DFT results

## crystalline Ti3HfN4/a-HfO2 stack
r2SCAN with HSE06 band edges results
remark: a learned potential made the glass; doubtful
hole barrier: 4.525 eV

## Au3Pt/a-Al2O3 stack
r2SCAN with HSE06 band edges results
remark: a learned potential made the glass; doubtful
hole barrier: 3.17 eV

## crystalline Nb3Ti/a-ZrO2 stack, with 7 O/nm² at the interface
r2SCAN with HSE06 band edges results
remark: a learned potential made the glass; doubtful
hole barrier: 3.996 eV

## crystalline Pt3Au/a-HfSiO4 stack
r2SCAN with HSE06 band edges results
remark: a learned potential made the glass; doubtful
hole barrier: 3.257 eV

## CoW/a-ZrO2 stack
r2SCAN with HSE06 band edges results
remark: a learned potential made the glass; doubtful
hole barrier: 3.651 eV

## Lu3Mg on amorphous SiO2
r2SCAN with HSE06 band edges results
remark: a learned potential made the glass; doubtful
hole barrier: 5.916 eV

## crystalline Cr3Al/a-Al2O3 stack, with 2 O/nm² at the interface
r2SCAN with HSE06 band edges results
remark: a learned potential made the glass; doubtful
hole barrier: 4.255 eV

## Rh3Nb/a-HfO2 stack
r2SCAN with HSE06 band edges results
remark: a learned potential made the glass; doubtful
hole barrier: 3.475 eV

## a-ZrO1.71N0.19/4H-SiC
r2SCAN with hybrid band edges results
remark: a learned potential made the glass
hole barrier: 1.586 eV

## NbV on amorphous Al2O3
r2SCAN with HSE06 band edges results
remark: a learned potential made the glass; doubtful
hole barrier: 4.651 eV

## a-ZrO2/4H-SiC
r2SCAN with hybrid band edges results
remark: a learned potential made the glass
hole barrier: 2.044 eV

## W3Si/a-ZrO2 stack
r2SCAN with HSE06 band edges results
remark: a learned potential made the glass; doubtful
hole barrier: 3.787 eV

## cubic Ba3SnO (110) deposited on rhombohedral Ba2BiSbO6 (10-14)
r2SCAN+rVV10 with HSE06 band edges results
remark: this method failed a lab check: a barrier's change between two metals on one substrate
hole barrier: 2.38 eV

## largely disordered Hf3Os on amorphous Al2O3 with 2 O/nm² between them
r2SCAN with HSE06 band edges results
remark: a learned potential made the glass; doubtful
hole barrier: 4.75 eV

## Mn3Lu/a-Al2O3 stack
r2SCAN with HSE06 band edges results
remark: a learned potential made the glass; doubtful
hole barrier: 4.783 eV

## largely disordered AgZn/a-Al2O3 stack, with 4.5 O/nm² at the interface
r2SCAN with HSE06 band edges results
remark: a learned potential made the glass; doubtful
hole barrier: 3.096 eV

## Lu3W on amorphous HfO2
r2SCAN with HSE06 band edges results
remark: a learned potential made the glass; doubtful
hole barrier: 4.547 eV

## crystalline MoNbN2/a-ZrO2 stack, with 4.5 O/nm² at the interface
r2SCAN with HSE06 band edges results
remark: a learned potential made the glass; doubtful
hole barrier: 3.127 eV

## a-Nb0.8Tb0.2O2.3/GaN
r2SCAN with hybrid band edges results
remark: a learned potential made the glass; 4f levels left out
hole barrier: 1.222 eV

## orthorhombic Cr3C2 (001) deposited on tetragonal Bi2OS2 (001)
r2SCAN+rVV10 with HSE06 band edges results
remark: this method failed a lab check: a barrier's change between two metals on one substrate
hole barrier: 1.44 eV

## In3Be/a-Al2O3 stack
r2SCAN with HSE06 band edges results
remark: a learned potential made the glass; doubtful
hole barrier: 4.575 eV

## a-Si0.9Be0.1O1.9/GaN
r2SCAN with hybrid band edges results
remark: a learned potential made the glass
hole barrier: 2.538 eV

## a-Al0.5Sc0.5O1.29N0.14/GaN
r2SCAN with hybrid band edges results
remark: a learned potential made the glass
hole barrier: 0.647 eV